Computed values

## Si0.84Ba0.06Al0.05B0.05OxNy glass (N/(N+O) = 0.41)
r²SCAN+rVV10 results
remark: a learned potential made the glass
vibrational entropy at 300 K: 1.56 k_B per atom
zero-point energy: 105 meV/atom

## Nb0.78Ga0.15Ti0.07O2.315 glass
r²SCAN+rVV10 results
remark: a learned potential made the glass; the cells have voids
vibrational entropy at 300 K: 2.32 k_B per atom
zero-point energy: 72.1 meV/atom

## Hf0.55La0.36Ta0.09O1.865 glass
r²SCAN+rVV10 results
remark: a learned potential made the glass
vibrational entropy at 300 K: 2.72 k_B per atom
zero-point energy: 61.7 meV/atom

## Zr0.54La0.27Ti0.19O1.865 glass
r²SCAN+rVV10 results
remark: a learned potential made the glass
vibrational entropy at 300 K: 2.45 k_B per atom
zero-point energy: 64.9 meV/atom